Calculations on Ce₃PuO₈ (R-3m, No. 166) with r2SCAN+U yield a mean Bader basin volume V_Bader of Ce of 14.9 Å³, a mean Bader basin volume V_Bader of Pu of 15.3 Å³ and a mean Bader basin volume V_Bader of O of 12.5 Å³. Calculations on V₃Mo₃Si₂ (Pmm2, No. 25) with r2SCAN meta-GGA yield a mean Bader basin volume V_Bader of V of 10.6 Å³, a mean Bader basin volume V_Bader of Mo of 15.4 Å³ and a mean Bader basin volume V_Bader of Si of 15.7 Å³. With r2SCAN+rVV10, we obtain for Rb₂PtP₂ (Cmcm, No. 63) a mean Bader basin volume V_Bader of Rb of 28.5 Å³, a mean Bader basin volume V_Bader of Pt of 23.8 Å³ and a mean Bader basin volume V_Bader of P of 29.9 Å³. With r2SCAN+rVV10, we obtain for PbSnAt₄ (P2/m, No. 10) a mean Bader basin volume V_Bader of Pb of 28.0 Å³, a mean Bader basin volume V_Bader of Sn of 26.7 Å³ and a mean Bader basin volume V_Bader of At of 51.7 Å³. With r2SCAN+rVV10, we obtain for Rb₂AgSrI₅ (Cmc2₁, No. 36) a mean Bader basin volume V_Bader of Rb of 29.4 Å³, a mean Bader basin volume V_Bader of Ag of 25.1 Å³, a mean Bader basin volume V_Bader of Sr of 20.4 Å³ and a mean Bader basin volume V_Bader of I of 53.0 Å³. Calculations on Mg₃Co₂In₇ (C2/c, No. 15) with r2SCAN meta-GGA yield a mean Bader basin volume V_Bader of Mg of 7.9 Å³, a mean Bader basin volume V_Bader of Co of 20.4 Å³ and a mean Bader basin volume V_Bader of In of 27.3 Å³. Calculations on V₂CuAu (P4mm, No. 99) with r2SCAN meta-GGA yield a mean Bader basin volume V_Bader of V of 12.0 Å³, a mean Bader basin volume V_Bader of Cu of 13.3 Å³ and a mean Bader basin volume V_Bader of Au of 20.1 Å³. With r2SCAN+rVV10, we obtain for YAgTeS (R-3m, No. 166) a mean Bader basin volume V_Bader of Ag of 21.6 Å³, a mean Bader basin volume V_Bader of Y of 15.4 Å³, a mean Bader basin volume V_Bader of Te of 35.8 Å³ and a mean Bader basin volume V_Bader of S of 28.8 Å³. Calculations on Ba₂CeSbO₆ (C2/m, No. 12) with r2SCAN+U yield a mean Bader basin volume V_Bader of Ba of 23.7 Å³, a mean Bader basin volume V_Bader of Ce of 16.8 Å³, a mean Bader basin volume V_Bader of Sb of 8.9 Å³ and a mean Bader basin volume V_Bader of O of 14.4 Å³. Calculations on CuInSnSe4 (I-4) with r2SCAN+rVV10 yield a mean Bader basin volume V_Bader of Cu of 15.4 Å³, a mean Bader basin volume V_Bader of In of 20.8 Å³, a mean Bader basin volume V_Bader of Sn of 21.4 Å³ and a mean Bader basin volume V_Bader of Se of 31.7 Å³. With r2SCAN meta-GGA, we obtain for WMoNiB₂ (Imm2, No. 44) a mean Bader basin volume V_Bader of W of 12.9 Å³, a mean Bader basin volume V_Bader of Mo of 12.2 Å³, a mean Bader basin volume V_Bader of Ni of 9.9 Å³ and a mean Bader basin volume V_Bader of B of 8.0 Å³. Calculations on Sr₂IrC (Immm, No. 71) with r2SCAN+rVV10 yield a mean Bader basin volume V_Bader of Sr of 33.3 Å³, a mean Bader basin volume V_Bader of Ir of 36.6 Å³ and a mean Bader basin volume V_Bader of C of 13.8 Å³.